CuSb2F12 (P-1) by r2SCAN+rVV10 => elastic tensor component C24 0.8 GPa, elastic tensor component C25 2.3 GPa, elastic tensor component C26 8.5 GPa, elastic tensor component C34 1.0 GPa, elastic tensor component C35 0.4 GPa, elastic tensor component C36 -1.2 GPa
alpha-Fe6Ga5 by r2SCAN => elastic tensor component C46 2.2 GPa
C3H3O2N4I (P-1) by r2SCAN+rVV10 => elastic tensor component C44 10.7 GPa, elastic tensor component C55 7.4 GPa, elastic tensor component C66 5.0 GPa, elastic tensor component C14 -1.4 GPa, elastic tensor component C15 -0.6 GPa, elastic tensor component C16 0.7 GPa
parkerite-type Ni3Bi2Se2 by r2SCAN => elastic tensor component C11 102 GPa, elastic tensor component C12 54.6 GPa, elastic tensor component C13 48.7 GPa, elastic tensor component C22 105 GPa, elastic tensor component C23 37.4 GPa, elastic tensor component C33 97.5 GPa
Sc2W3Si4 (Pnma) by r2SCAN => elastic tensor component C44 133 GPa, elastic tensor component C55 106 GPa, elastic tensor component C66 101 GPa
BaSrGa (I4mm) by r2SCAN+rVV10 => elastic tensor component C11 39.4 GPa, elastic tensor component C12 13.0 GPa, elastic tensor component C13 10.8 GPa, elastic tensor component C33 23.9 GPa, elastic tensor component C44 10.2 GPa, elastic tensor component C66 19.7 GPa
Ir4PtAl5 (P4/mmm) by r2SCAN => elastic tensor component C11 424 GPa, elastic tensor component C12 118 GPa, elastic tensor component C13 198 GPa, elastic tensor component C33 286 GPa, elastic tensor component C44 122 GPa, elastic tensor component C66 124 GPa
SrCuAlS3 (P21/m) by r2SCAN => elastic tensor component C44 41.4 GPa, elastic tensor component C55 40.5 GPa, elastic tensor component C66 39.6 GPa, elastic tensor component C15 -10.1 GPa, elastic tensor component C25 2.3 GPa, elastic tensor component C35 9.3 GPa
FeTeBr7 (P1) by r2SCAN+U+rVV10 => elastic tensor component C45 0.1 GPa, elastic tensor component C46 -0.3 GPa, elastic tensor component C56 -0.1 GPa
Ba2IrGa (R3m) by r2SCAN+rVV10 => elastic tensor component C11 47.3 GPa, elastic tensor component C12 34.3 GPa, elastic tensor component C13 6.6 GPa, elastic tensor component C33 23.7 GPa, elastic tensor component C44 1.1 GPa, elastic tensor component C14 0.5 GPa
Sc2PS (R-3m) by r2SCAN => elastic tensor component C11 194 GPa, elastic tensor component C12 50.9 GPa, elastic tensor component C13 63.3 GPa, elastic tensor component C33 173 GPa, elastic tensor component C44 84.1 GPa, elastic tensor component C14 18.7 GPa
FeAlCrO4 (C2/c) by r2SCAN+U => elastic tensor component C11 253 GPa, elastic tensor component C12 172 GPa, elastic tensor component C13 164 GPa, elastic tensor component C22 258 GPa, elastic tensor component C23 158 GPa, elastic tensor component C33 287 GPa